According to HSEsol, LiCuPt₂ (space group Fm-3m) (on the lattice of Pt2CuZn) has a N(E) within ~0.2 eV of EF of 0.390 states/eV per atom and an average Fermi velocity of 6.243 10⁵ m/s. At the WC level, AuPt₂Mg₃ (space group P4/mmm) shows a N(E) within ~0.2 eV of EF of 0.254 states/eV per atom. At the PBEsol level, PtB (space group Cmcm) shows a N(E) within ~0.2 eV of EF of 0.328 states/eV per atom and an average Fermi velocity of 5.855 10⁵ m/s. At the PBEsol level, YGeS (100) (space group I4/mmm) (5.6 Å film) (remark: doubtful) shows a N(E) within ~0.2 eV of EF of 0.486 states/eV per atom.